First-principles data

Crystal & Space group & System & Method & Remark & Result \\
\hline
ordered Hf$_{2.5}$Zr$_{0.5}$N$_2$(11$\bar{2}$) slab & No. 12 & - & r²SCAN & - & work function 3.18 eV \\
akimotoite (MgSiO$_3$) & No. 148 & Cl substitutional on O, at the chemical potential limit most favorable to the defect & r2SCAN with HSE06 band edges & further charges may be stable & formation energy with Fermi level at valence band top (charge +1) -0.56 eV; formation energy with Fermi level at valence band top (charge -1) 14.84 eV \\
V$_2$ZrHfSe$_2$Te$_6$ & No. 6 & - & HSE & - & largest spin moment on one atom 1.899 μB \\
Sc$_6$Sb$_5$As & No. 12 & - & r²SCAN & - & volume 24.6 Å³/atom \\
CoWNb & No. 70 & - & r²SCAN & - & field gradient Vzz (Co) -1.81 ×10²¹ V/m²; field gradient's asymmetry (Co) 0.36; quadrupole coupling size (Co) 18.4 MHz; highest NQR line (Co) 3.89 MHz \\
Mg2Hg2OF6 & Fd-3m & - & r²SCAN & - & electrons per atom (filled shells, Hg 5d) 9.9; band centre from the valence band top (filled shells, Hg 5d) -4.09 eV; electrons per atom (filled shells, O 2p) 5.1; band centre from the valence band top (filled shells, O 2p) -2.21 eV; electrons per atom (filled shells, F 2p) 5.8; band centre from the valence band top (filled shells, F 2p) -2.69 eV \\
Au$_2$SrO$_4$ & No. 88 & Sr self-interstitial, chemical potentials set by the host's decomposition products & r2SCAN with HSE06 band edges & further charges may be stable & formation energy with Fermi level at valence band top (charge +2) 1.94 eV; formation energy with Fermi level at valence band top (charge +1) 4.21 eV \\
ZnTeO$_4$ & No. 30 & - & r²SCAN & - & bulk over shear modulus 2.05; longitudinal sound speed 6.45 km/s; transverse sound speed 3.51 km/s; mean sound speed 3.91 km/s; Debye temperature 523 K; minimum lattice thermal conductivity 1.5 W/(m K) \\
GdLa$_7$O$_{12}$ & No. 24 & - & r²SCAN & - & electron density of states mass 0.57 m_e; effective density of conduction states at 300 K 1.1e+19 per cm³; distance to the next conduction band of its spin 0.33 eV; distance to the conduction bottom of the other spin 0.02 eV; hole mass 8.4 m_e; hole density of states mass 7.0 m_e \\
GaAlSSe$_2$ & No. 9 & - & HSEsol & - & calculated band gap 2.72 eV \\
Na$_6$SbF$_{12}$ & No. 148 & - & r²SCAN & - & net spin moment (with spin-orbit coupling) 1.00 μB per formula unit \\
MoPt2Ag & P4/mmm & neutral Pt-on-Mo antisite, 32-atom cell, from the pure elements & HSE & doubtful: it includes the strain energy of another functional's geometry & formation energy 0.47 eV \\
IrTiS$_4$ & No. 10 & - & r2SCAN+rVV10 & - & elastic constant (C11) 139 GPa; elastic constant (C12) 20.7 GPa; elastic constant (C13) 32.5 GPa; elastic constant (C22) 190 GPa; elastic constant (C23) 28.0 GPa; elastic constant (C33) 39.0 GPa \\
ordered Li$_3$As$_{0.5}$P$_{0.5}$ & No. 164 & superlattice period 2 + 2 & HSE & - & calculated band gap 1.15 eV \\
Bi$_2$Sc$_2$Ba$_2$S & No. 139 & - & r2SCAN+rVV10 & - & plasma frequency 2.03 eV; rms Fermi velocity 2.32 ×10⁵ m/s; resistivity times mean free path 32.5 ×10⁻¹⁶ Ω m²; lowest plasma frequency 1.51 eV; highest plasma frequency 2.24 eV; resistivity times mean free path along best axis 27.7 ×10⁻¹⁶ Ω m² \\
C$_6$H$_{12}$N$_3$OP & No. 160 & at a pressure of 4 GPa & r²SCAN & - & electron effective mass 0.93 m_e \\
BaPt & P63/mmc & electrons & r2SCAN+SOC & The undoped crystal's own electrons and holes change the coefficient by 10 μV/K or more up to 10²¹ per cm³ at 300 K, up to 10²¹ at 600 K and up to 10²¹ at 900 K, and the second set's often at heavier doping and lower temperature too. Those values hang on the overlap, and on giving electrons and holes the same relaxation time. HSE06 gives these bands no gap & Seebeck coefficient at 600 K (doping 1e+18 per cm³) -15 μV/K; Seebeck coefficient at 600 K (doping 1e+19 per cm³) -16 μV/K; Seebeck coefficient at 600 K (doping 1e+20 per cm³) -19 μV/K; Seebeck coefficient at 600 K (doping 1e+21 per cm³) -41 μV/K \\
La2Cu2O5 & P42/m & - & r²SCAN & - & electron density of states mass 7.5 m_e; effective density of conduction states at 300 K 5.1e+20 per cm³; distance to the next conduction band of its spin 0.10 eV; hole mass 16 m_e; hole density of states mass 12 m_e; effective density of valence states at 300 K 1.1e+21 per cm³ \\
BiAlIrO6 & P-31c & - & HSE & - & calculated band gap 0.64 eV \\
V$_5$P$_6$O$_{24}$Te & No. 1 & - & r2SCAN+U & - & magnetic moment 0.08 μB/atom \\
Co$_5$U & No. 166 & - & r²SCAN & - & net spin moment (with spin-orbit coupling) 5.03 μB per formula unit \\
Nb$_2$C(0001)–Tl(0001) interface & - & - & r2SCAN+rVV10 & - & work of separation 2.31 J/m²; work of adhesion (at most twice the metal's surface energy) 0.94 J/m²; contact angle 0 degrees; spacing 2.52 Å \\
Mg$_2$Ba$_2$Sb$_2$O & No. 194 & - & PET-OMat-S (machine-learned potential) & - & elastic constant C44 30.06 GPa; Poisson's ratio (Hill average) 0.252; longitudinal speed of sound in a polycrystal 3.867 km/s; transverse speed of sound in a polycrystal 2.228 km/s; elastic Debye temperature 238.9 K \\
ordered Sr$_{0.5}$Ca$_{0.5}$Sn$_2$ & No. 216 & - & r²SCAN & metallic, and in good metals electrons carry most of the heat & bulk over shear modulus 1.77; longitudinal sound speed 3.64 km/s; transverse sound speed 2.06 km/s; mean sound speed 2.30 km/s; Debye temperature 221 K; minimum lattice thermal conductivity 0.45 W/(m K) \\
Nd$_2$CuS$_2$O$_{14}$Te$_2$ & No. 2 & - & r²SCAN & 4f levels left out & calculated band gap 1.77 eV \\
AlAuTa$_2$(100) slab & No. 139 & thickness t = 7.8 Å & vdW-DF3-opt1 & doubtful: it includes the strain energy of another functional's geometry & surface energy 2.39 J/m2 \\
Pb$_4$BaTe$_5$ & No. 71 & - & r²SCAN & - & volume 36.8 Å³/atom \\
MgFeVP$_4$O$_{14}$ & No. 1 & - & r2SCAN+U & - & elastic constant (C45) -8.0 GPa; elastic constant (C46) 0.4 GPa; elastic constant (C56) 2.8 GPa \\
Sc3CoSi3 & C2/m & - & r²SCAN & - & states at the Fermi level per eV per atom of its element (Sc 3d) 0.59; states at the Fermi level per eV per atom of its element (Co 3d) 0.57; states at the Fermi level per eV per atom of its element (Si 3p) 0.17 \\
CmIBr$_2$ & No. 12 & - & r2SCAN+rVV10 & - & nearest neighbours (Cm–Br) 2.86 Å; nearest neighbours (Cm–I) 3.08 Å \\
C$_{26}$H$_{42}$N$_4$ & No. 2 & - & r2SCAN+rVV10 & - & energy above hull 138 meV/atom; cohesive energy 4.49 eV/atom; density 1.23 g/cm³ \\
CrGaSe$_3$ & No. 36 & - & r2SCAN+rVV10 shifted to the HSE06 gap & - & calculated onset above band gap 0.29 eV; onset of direct absorption at 10 per μm 2.24 eV; direct absorption at 589 nm 5.3 per μm; efficiency of an ideal solar cell 0.5 μm thick by direct absorption 21.5 % \\